BeZnS<sub>2</sub> (beryllium zinc sulfide) (R3m) was studied in DFT-PBEsol, where its unit cell volume (hexagonal axes, 12 atoms) equals 200.2 Å³.
Ru<sub>4</sub>GeSi<sub>3</sub> (R3) was studied in vdW-DF-C09, where its unit cell volume (hexagonal axes) equals 322.4 Å³ and its number of formula units Z equals 3.
the Ru-Co-Rh compound RuCoRh (I4mm) was studied in DFT-PBEsol, where its volume of the unit cell equals 74.10 Å³ and its number of formula units Z equals 2.
Within DFT-PBEsol, CdSe (cadmium selenide) (P4<sub>2</sub>/mnm) is found to have a cell volume of 238.0 Å³, a number of formula units Z of 4 and a volume per atom of 29.75 Å³.